In3Ru2La2 [No. 2] was studied in r²SCAN, where its ε′(633 nm) equals 6.8 and its imaginary part of the dielectric constant at a wavelength of 633 nm equals 24.